r2SCAN run on Y2Co2Te in P63/mmc finished: states at Fermi level with spin-orbit coupling = 0.36 per eV per atom
r2SCAN run on ordered LaPd2Sn0.5Si1.5 in No. 115 finished: states at Fermi level with spin-orbit coupling = 0.56 per eV per atom
r2SCAN run on Y2Pt6B in No. 164 finished: states at Fermi level with spin-orbit coupling = 0.17 per eV per atom, cohesive energy with spin-orbit coupling = 5.98 eV/atom
r2SCAN run on Ho5Ir4Si10 in No. 127 finished: states at Fermi level with spin-orbit coupling = 0.36 per eV per atom
r2SCAN run on PtAg14Au in No. 38 finished: states at Fermi level with spin-orbit coupling = 0.30 per eV per atom
r2SCAN run on YGaSn2 in I4/mmm finished: states at Fermi level with spin-orbit coupling = 0.29 per eV per atom
r2SCAN run on La5Sn2Sb in No. 140 finished: states at Fermi level with spin-orbit coupling = 0.69 per eV per atom
r2SCAN run on Li2CdSb in No. 225 finished: states at Fermi level with spin-orbit coupling = 0.24 per eV per atom